| Compound | Symmetry | Case | Theory | Remark | Result | experiment |
|---|---|---|---|---|---|---|
| 6H-rubidium magnesium trifluoride | - | interstitial Mg | r2SCAN with HSE06 band edges | further charges may be stable | zero-phonon line for hole capture in charge state +1 6.80 eV; lattice reorganization energy λ (h⁺ capture, initial q = +1) 1.55 eV; average phonon energy ⟨ħω⟩ for hole trapping at a defect of charge +1 46 meV; lower bound on the electron–phonon coupling strength (Huang–Rhys S) for hole capture at defect charge +1 33.5; classical activation energy for non-radiative capture of a hole by the defect with charge +1 4.43 eV; peak photon energy emitted if hole capture by the +1 charge state is radiative 5.25 eV | - |
| C17H26N2O9 | P1 | - | r2SCAN+rVV10 | - | density-of-states mass of conduction electrons 13 m0; effective density of states for electrons at T = 300 K 1.2e+21 cm^-3; energy difference between the first and second conduction bands 0.01 eV; effective mass of holes 10 m0; hole density-of-states effective mass 11 m0; effective density of states for holes at T = 300 K 8.8e+20 cm^-3 | - |
| Sc6RuP2 | P-62m | - | r2SCAN meta-GGA | - | ω_p 1.88 eV; √⟨v_F²⟩ 1.89 ×10⁵ m/s; product of electrical resistivity ρ and carrier mean free path λ 29.4 ×10⁻¹⁶ Ω m²; lowest plasma frequency ω_p 1.64 eV; ω_p,max 2.28 eV; figure of merit ρλ along the optimal transport axis 21.6 ×10⁻¹⁶ Ω m² | - |
| Rb2KPaSe4 | P2/m | - | r2SCAN+rVV10 | - | m_e* 8.10 m0 | - |
| tetrapotassium cadmium hexachloride | R-3c | Zn substituting for Cd, 1/4 substitution | DFT (PBEsol) | - | theoretical largest gap near E_F 4.071 eV; theoretical energy separation between the highest filled and lowest empty states 4.071 eV | - |
| LaNi3GaB | P6/mmm | - | r2SCAN meta-GGA | - | V/N 13.7 Å³/atom | - |
| Rh3Mg2In | P4/mmm | - | HSE06 hybrid DFT | - | theoretical band gap 0.00 eV | - |
| TiMnRu2 | Fm-3m | - | r2SCAN meta-GGA | - | magnetic moment per atom 0.00 μB per atom | - |
| BaSrTiO4 | I4mm | - | HSE06 hybrid DFT | - | theoretical band gap 3.44 eV | - |
| CaPdSeO6 | P312 | - | r2SCAN meta-GGA | - | pressure coefficient of the band gap dE_g/dP 17.2 meV/GPa; theoretical bandgap volume deformation potential α_V -1.90 eV; theoretical rate of change of the minimum vertical gap with the natural logarithm of volume -2.27 eV; K 111 GPa | - |
| Ti2Se3 | R-3c | +1% biaxial strain in the (0001) plane, other dimensions held | DFT (PBEsol) | without LO-TO splitting | highest optical phonon frequency at Γ 304 cm⁻¹ | - |
| Ce2CrIrP2O2 | P-4m2 | - | r2SCAN meta-GGA | - | optical reflectivity R at 450 nm 30 %; optical reflectivity R at 550 nm 33 %; optical reflectivity R at 633 nm 34 %; optical reflectivity R at 650 nm 35 % | - |
| Na4CrO4 | P-1 | - | r2SCAN+U | - | m_e* 1.50 m0 | - |
| CuHg3Al8 | Pm-3m | - | DFT (PBEsol) | - | V/N 18.8 Å³/atom | - |
| HfO2 covered by crystalline AlMo, with 4.5 interfacial O atoms per nm² | - | - | r2SCAN with HSE06 band edges | a learned potential made the glass; doubtful | p-type Schottky barrier 4.09 eV | - |
| NaAgF4 | I4/mcm | - | r2SCAN meta-GGA | - | Na-site V_zz 0.31 ×10²¹ V/m²; sodium electric field gradient (EFG) asymmetry parameter 0.00; Na quadrupolar coupling constant C_Q (absolute value) 0.781 MHz; highest Na NQR frequency 0.390 MHz; Ag-site V_zz -21.9 ×10²¹ V/m²; silver electric field gradient (EFG) asymmetry parameter 0.11 | - |
| cubic zinc monosulfide | - | (111) biaxial strain, ε_∥ = -3%, ε_⊥ = 0 | HSE06+BSE | - | 589 nm refractive index with excitonic contributions included 2.581 | unstrained ZnS (β, cubic, F-43m): refractive index = 2.368 (single crystal, at 589 nm) |
| LaNiNb2O7I | P4/mmm | - | DFT (PBEsol) | - | V/N 14.6 Å³/atom | - |
| AgMg2AlSe4 | I-42m | Li on Mg's site, in the growth that favours it most | r2SCAN+rVV10 with HSE06 band edges | further charges may be stable | formation energy in the 0 charge state with the Fermi level at the valence band maximum 0.99 eV; formation energy in the -1 charge state with the Fermi level at the valence band maximum 1.66 eV | - |
| zirconium disulphide | R-3m | Li in an interstitial position | HSE06 hybrid DFT | - | donor level (+/0) above E_v 1.62 eV; donor level (+/0) below E_c 0.02 eV | - |
| Sr3Pd4Zn2 | C2/m | - | r2SCAN meta-GGA | - | V/N 23.0 Å³/atom | - |
| LaPd15Bi4 | P4/mmm | - | r2SCAN meta-GGA | - | heat of formation -0.33 eV per atom | - |
| SrCaMgBi2 | Cmc21 | at 300 K | r2SCAN+rVV10 | - | 50% quantile of the κ_L-weighted phonon frequency distribution 31 cm⁻¹; 90% quantile of the κ_L-weighted phonon frequency distribution 82 cm⁻¹ | - |
| MnPt7Ge2 | I4/mmm | - | r2SCAN meta-GGA | - | magnetic moment per atom 0.00 μB per atom | - |